* cubic NiN₂O₆ [Pa3̄, cubic]: r²SCAN+U shifted to the HSE06 gap E_onset (direct absorption, α = 10/μm) 6.02 eV, direct optical absorption coefficient α at λ = 589 nm 0.00 per μm, photovoltaic efficiency limit of a 0.5 μm film from direct optical transitions 0.0 %
* cubic perovskite TiBaO₃: r²SCAN shifted to the HSE06 gap E_onset (direct absorption, α = 10/μm) 3.77 eV, direct optical absorption coefficient α at λ = 589 nm 0.00 per μm, photovoltaic efficiency limit of a 0.5 μm film from direct optical transitions 2.1 %
* monoclinic Pu₂F₅ [C2/c, monoclinic]: r²SCAN shifted to the HSE06 gap E_onset (direct absorption, α = 10/μm) 1.53 eV, direct optical absorption coefficient α at λ = 589 nm 31 per μm, photovoltaic efficiency limit of a 0.5 μm film from direct optical transitions 26.7 %
* monoclinic ReMgLi₄O₆ [C2, monoclinic]: r²SCAN shifted to the HSE06 gap E_onset (direct absorption, α = 10/μm) 1.77 eV, photovoltaic efficiency limit of a 0.5 μm film from direct optical transitions 20.5 %
* cubic CdK₆F₈ [Fm3̄m, cubic]: r²SCAN shifted to the HSE06 gap E_onset (direct absorption, α = 10/μm) 8.05 eV, direct optical absorption coefficient α at λ = 589 nm 0.00 per μm, photovoltaic efficiency limit of a 0.5 μm film from direct optical transitions 0.0 %
* cubic SrK₆I₈ [Fm3̄m, cubic]: r²SCAN+rVV10 shifted to the HSE06 gap E_onset (direct absorption, α = 10/μm) 5.80 eV, direct optical absorption coefficient α at λ = 589 nm 0.00 per μm, photovoltaic efficiency limit of a 0.5 μm film from direct optical transitions 0.0 %